DFT results

We ran PBEsol+SOC on ordered FeCo2Al0.5Ga0.5C (space group I4/mmm) (remark: doubtful: it includes the strain energy of another functional's geometry) and found that its formation energy referenced to the P4/mmm phases of FeCo2AlC and FeCo2GaC is 1.514 meV/atom.